DFT results

Sr2Pt3AuIn4 (space group P-4m2)
functional: r2SCAN meta-GGA
plasma frequency: 4.60 eV
rms Fermi velocity: 6.71 ×10⁵ m/s
resistivity times mean free path: 16.3 ×10⁻¹⁶ Ω m²
lowest plasma frequency: 3.56 eV
highest plasma frequency: 5.04 eV
resistivity times mean free path along best axis: 13.4 ×10⁻¹⁶ Ω m²